Calculated properties

DFT-r2SCAN gives Sr2HTeF (space group I-4m2) an electron density of states mass of 0.66 m_e, an effective density of conduction states at 300 K of 1.3e+19 per cm³, a distance to the next conduction band of 1.24 eV, a hole mass of 0.67 m_e, a hole density of states mass of 5.4 m_e and an effective density of valence states at 300 K of 3.1e+20 per cm³.